Calculated properties

1. Ge/Si0.3125Ge0.5625Sn0.125 on a (001) Ge substrate: HSE06 + SOC conduction band offset (second layer relative to the first layer) 0.015 eV, valence band offset (first layer relative to the second layer) 0.055 eV, calculated E_g(first layer) 0.716 eV, calculated E_g(second layer) 0.785 eV
2. Ba2Ca3Bi4 [P21/c]: r²SCAN + SOC (remark: The undoped crystal's own electrons and holes change the coefficient by 10 μV/K or more up to 10¹⁸ per cm³ at 300 K, up to 10¹⁹ at 600 K and up to 10²⁰ at 900 K, and the second set's often at heavier doping and lower temperature too. Those values hang on the gap, and on giving electrons and holes the same relaxation time. r2SCAN usually makes a gap too narrow. HSE06 gives these bands a gap of 0.31 eV) undoped thermopower S at room temperature with relaxation time inversely proportional to the DOS 311 μV/K, undoped thermopower S at 600 K with relaxation time inversely proportional to the DOS 212 μV/K, undoped thermopower S at 900 K with relaxation time inversely proportional to the DOS 159 μV/K
3. monoclinic Sn2SiGe2 [Cm]: PET-OMat-S (machine-learned potential) softest optical mode frequency at q = 0 (negative if unstable) 43.60 cm^-1
4. hexagonal AlNi4As3 [P-6m2]: HSE12s+SOC near-Fermi-level density of states (DOS, window half-width ≈ 0.2 eV) 0.326 states/eV per atom
5. monoclinic SmPN3 [C2/c]: HSE06 (remark: 4f levels left out) calculated min. direct gap 2.43 eV
6. AlInN2(100) [wurtzite (11-20)] covered by Ti3AlC(110): r²SCAN+rVV10 (remark: this method failed a lab check: work of separation) work of separation W_sep 4.03 J/m2
7. spinel Al2ZnSe4: r²SCAN (remark: without LO-TO splitting) highest Γ-point phonon frequency 385 cm^-1
8. orthorhombic Al2MnHf [Cmcm]: r²SCAN real relative permittivity (n² − k²) at 633 nm 0.47, optical dielectric constant (imaginary part, 633 nm) 24
9. CaScRh [P4/nmm]: r²SCAN occupation n_3d per Sc atom 1.8, Sc 3d-band center vs. E_F (occupied states) -2.17 eV, occupation n_4d per Rh atom 8.7, Rh 4d-band center vs. E_F (occupied states) -2.51 eV
10. orthorhombic Ga5Rh6Cr [Cmmm]: r²SCAN occupation n_4p per Ga atom 2.1, Ga 4p-band center vs. E_F (occupied states) -4.57 eV
11. ScHf3C4 [Pm-3m]: PBEsol bulk modulus B_0 229 GPa
12. Ca6La6ScGa6Al6Hf6SbO48 [R-3]: r²SCANh calculated min. direct gap 3.05 eV, calculated density 5.90 g/cm³, energy above the lowest-energy combination of other phases 12 meV atom⁻¹
13. Sn2Bi2Po5 [P-3m1]: HSE06 calculated band gap E_g 0.08 eV
14. Co2IrBr8 [P-1]: r²SCAN+U+rVV10 mean atomic volume 26.1 Å³ per atom
15. hexagonal Ta4MnS8 [P63/mmc]: r²SCAN+rVV10, with independent particles extinction coefficient k of the film at 365 nm 1.19, real part of the film's complex refractive index at 365 nm 3.19
16. orthorhombic Cr3W2Si [Amm2]: MACE-MPA-0 (machine-learned potential) softest optical mode frequency at q = 0 (negative if unstable) 93.71 cm^-1
17. tetragonal BPSe4 [I-4], mobile electrons: HSE06 + SOC thermoelectric power (TEP) at 900 K with doping of 1e+18 per cubic centimetre -631 μV/K, thermoelectric power (TEP) at 900 K with doping of 1e+19 per cubic centimetre -433 μV/K, thermoelectric power (TEP) at 900 K with doping of 1e+20 per cubic centimetre -239 μV/K, thermoelectric power (TEP) at 900 K with doping of 1e+21 per cubic centimetre -79 μV/K
18. Co3Se4O10Cl2 [C2/m], Li substituting for Co (site 1 of 2), 1 in 6: PBEsol net spin magnetic moment per cell 16 μB, highest spin magnetic moment among all atomic sites 2.587 μB
19. antiperovskite AlY3C: r²SCAN + SOC (remark: The undoped crystal's own electrons and holes change the coefficient by 10 μV/K or more up to 10²⁰ per cm³ at 300 K, up to 10²¹ at 600 K and up to 10²¹ at 900 K, and the second set's often at heavier doping and lower temperature too. Those values, of which some even have their sign reversed, hang on the overlap, and on giving electrons and holes the same relaxation time. r2SCAN can close a real gap. HSE06 gives these bands no gap) σ/τ (undoped, 300 K) 12 ×10¹⁸ per Ω m s, σ/τ (undoped, 600 K) 16 ×10¹⁸ per Ω m s, σ/τ (undoped, 900 K) 22 ×10¹⁸ per Ω m s
20. trigonal Ca6N3HBr2 [P-3m1]: r²SCAN CBM effective mass 1.30 mₑ
21. orthorhombic Ag2CaGeS4 [I222]: PBEsol softest optical mode frequency at q = 0 (negative if unstable) 46.60 cm^-1
22. tetragonal AuMn2Ti3 [P4/mmm]: r²SCAN ⟨V_Bader⟩(Ti) 11.3 Å³, ⟨V_Bader⟩(Mn) 17.7 Å³, ⟨V_Bader⟩(Au) 23.2 Å³
23. monoclinic RuHf2Si2 [C2/m]: r²SCAN ⟨V_Bader⟩(Hf) 14.5 Å³, ⟨V_Bader⟩(Ru) 19.1 Å³, ⟨V_Bader⟩(Si) 17.0 Å³
24. TiZnSn [Amm2]: r²SCAN Im ε_inter at ħω = 3 eV 15, Im ε_inter at ħω = 5 eV 15
25. orthorhombic PtIrMo2 [Pmm2]: r²SCAN distance between the nearest molybdenum and iridium atoms 2.73 angstrom, distance between the nearest molybdenum and platinum atoms 2.73 angstrom
26. rhombohedral AuPtBa2 [R3m]: rVV10 calculated band gap E_g 0.00 eV
27. tetragonal Al5Fe9La6 [I4/mcm]: r²SCAN mean atomic volume 20.7 Å³ per atom
28. cubic Ga8As7P [F-43m], P on the Ga site (P_{Ga}), crystallographic site 16e at (0.13, 0.13, 0.13), synthesis conditions most favoring the defect: r²SCAN with HSE06 band edges (remark: further charges may be stable) formation energy at the VBM for charge state +2 0.54 eV, formation energy at the VBM for charge state +1 1.08 eV, formation energy at the VBM for charge state 0 1.94 eV
29. hexagonal In3Au2Pd3 [P63/mcm], Pt replacing Au (Pt_{Au}), 1/8 substitution: PBEsol near-Fermi-level density of states (DOS, window half-width ≈ 0.4 eV) 0.445 states/eV per atom
30. HfTi2Te6 [P-31m], -1% biaxial strain in the (0001) plane: MS-B86bl near-Fermi-level density of states (DOS, window half-width ≈ 0.2 eV) 0.415 states/eV per atom
31. hexagonal Pt2Si3 [P63/mmc]: r²SCAN free-carrier plasma energy without interband screening 6.06 eV, lowest principal unscreened plasma frequency 4.94 eV, plasmonic figure of merit −ε′/ε″ at 633 nm 0.03, solar absorptance at zero transmittance 43 %, T_vis of a 10 nm film 35 %, average imaginary part of the interband relative permittivity (800–2500 nm) 21
32. tetragonal GaCr2Mo [P42/mmc]: r²SCAN Im ε_inter at ħω = 3 eV 23, Im ε_inter at ħω = 5 eV 11